| crystal | symmetry | system | functional | remark | result |
|---|---|---|---|---|---|
| junction between InP and In₀.₆₂₅Ga₀.₃₇₅As₀.₆₈₇₅P₀.₃₁₂₅ on a (001) InP substrate | - | - | HSE06 + spin-orbit coupling | - | band offset CBM(In₀.₆₂₅Ga₀.₃₇₅As₀.₆₈₇₅P₀.₃₁₂₅) − CBM(InP) -0.232 eV; band offset VBM(InP) − VBM(In₀.₆₂₅Ga₀.₃₇₅As₀.₆₈₇₅P₀.₃₁₂₅) -0.343 eV; theoretical energy gap of InP 1.384 eV; theoretical energy gap of In₀.₆₂₅Ga₀.₃₇₅As₀.₆₈₇₅P₀.₃₁₂₅ 0.810 eV |
| Sc₂SeS | #160 | - | r²SCAN | - | volume 19 Å³/atom |
| rock-salt TlBr | Fm-3m | - | r2SCAN+rVV10 | - | mean net atomic charge of Tl from Bader analysis 0.67 e; mean net atomic charge of Br from Bader analysis -0.67 e |
| La₂Rh | #166 | - | r²SCAN | metallic, and in good metals electrons carry most of the heat | Pugh ratio (K/G) 2.00; longitudinal elastic wave velocity (v_l) 2.59 km s⁻¹; speed of sound (transverse waves) 1.42 km s⁻¹; average acoustic velocity 1.58 km s⁻¹; Debye temperature 148 K; minimum lattice thermal conductivity 0.30 W/(m·K) |
| Cs2MgF4 | I4/mmm | - | r²SCAN | - | bulk modulus 36.9 GPa |
| MgVO₂ | #12 | +2% uniaxial strain along [100] | r²SCAN | - | volume 10 Å³/atom |
| Co₂NiSn₃ | #12 | on the lattice of Co2NiAl3 | r²SCAN | - | lowest q = 0 optical phonon frequency ν_opt (minus sign if imaginary) 78.74 1/cm |
| Rb3PaPu2S6 | C2/m | - | r2SCAN+rVV10 | - | magnetisation μ_0M 0.41 T; electron spin polarisation at ε_F 100 % |
| Zr₆FeAl₂ | #189 | - | r²SCAN | - | average Fe spin magnetic moment within the atomic sphere 1.46 μ_B |
| bilayer with WSi₂N₄ on top of MgAl₂S₄ | - | - | HSE06 with r2SCAN's spin-orbit shift | - | theoretical energy gap of MgAl₂S₄ 3.02 eV; theoretical energy gap of WSi₂N₄ 2.73 eV |
| Pd6Au5In | Cmmm | - | r²SCAN | - | unscreened free-electron (Drude) plasma energy 5.84 eV; lowest of the three principal unscreened plasma energies 5.64 eV; localised surface plasmon Q factor (−ε_1/ε_2) for 633 nm light 0.44; solar absorptivity of the opaque material 35 %; T_vis of a 10 nm film 27 %; bandwidth of hyperbolic dispersion 0.00 eV |
| Co2AlSi2 | P-3m1 | double counting: fixed, bands: r2scan, kelvin: 600 | r2SCAN+DMFT at 600 K with a fixed double counting | - | spectral weight on magnetic ions normalised to the total at the poorer edge of the DMFT energy gap, assigned 0 if there is no gap or a broad band sets it 0.00 % |